Simulation summary

r2SCAN meta-GGA run on Y2HfN3 in C2/m finished: cell volume V (Z = 4) = 321.8 Å³
r2SCAN meta-GGA run on BeS in #136 finished: cell volume V (8 atoms) = 121.0 Å³
r2SCAN meta-GGA run on GaMo2NbSc in #129 finished: cell volume V (Z = 2) = 174.3 Å³
vdW-DF2 run on AlWTi in #63 finished: cell volume V = 198.6 Å³, number of atoms in the cell = 12, volume per atom = 16.55 Å³
PBEsol+U run on ZnPb5STe5 in #156 finished: cell volume V (12 atoms) = 464.6 Å³
r2SCAN meta-GGA run on Sc2P in R-3m finished: cell volume V (hexagonal axes) = 196.8 Å³, number of formula units Z = 3
rVV10 run on VMo3Se7Te in #8 finished: cell volume V = 521.0 Å³, number of atoms in the cell = 24, volume per atom = 21.71 Å³
HSE06 hybrid DFT run on SrAg4Ge3 in P4/mmm finished: cell volume V (8 atoms) = 167.6 Å³
DFT (PBE) run on osbornite (TiN) finished: cell volume V (8 atoms) = 76.75 Å³
r²SCAN+rVV10 run on kotoite (Mg3B2O6) finished: cell volume V = 202.4 Å³, number of formula units Z = 2, volume per atom = 9.200 Å³
PET-MAD-S 1.6+D3(BJ) (machine-learned potential) run on KClF2 in #12 (remark: doubtful: it relaxed to a cell whose proportions differ from the given one's by over 8%) finished: cell volume V = 162.2 Å³, number of formula units Z = 2
r2SCAN meta-GGA run on GaAuHf4N2 in #187 finished: cell volume V = 125.0 Å³, number of atoms in the cell = 8, volume per atom = 15.63 Å³
optB88-vdW run on GaAl2As3 in I-4m2 finished: cell volume V (12 atoms) = 284.9 Å³
r2SCAN meta-GGA run on Ga2Zn2Rh2Mg in #166 finished: cell volume V (hexagonal axes, Z = 3) = 313.3 Å³
HSE06+D3(BJ) run on Si3H10Cl2N2O4 in #2 (remark: doubtful: the cell isn't fully relaxed) finished: cell volume V (Z = 2) = 502.5 Å³
r2SCAN meta-GGA run on Zn3CdRb2F12 in #166 finished: cell volume V (hexagonal axes) = 834.3 Å³, number of atoms in the cell = 54